DFT results

Crystal	Symmetry	Theory	Average QTAIM charge of Bi [e]	Average QTAIM charge of Te [e]
Bi2Te	P-3m1	r2SCAN+rVV10	0.27	-0.54